Computed values

Calculations on VSi2C3 (P3m1) with HSE06 yield a unit cell volume (Z = 1) of 64.20 Å³.

With r2SCAN, we obtain for Au5Cu2Sr4 (P2/m) a unit cell volume (Z = 1) of 276.4 Å³.

With PBEsol, we obtain for Al2Au3PdZr2 (P3m1) a conventional cell volume (8 atoms) of 142.2 Å³.

Calculations on delta′-dititanium nitride with PBEsol yield a unit cell volume of 148.0 Å³ and a number of formula units Z of 4.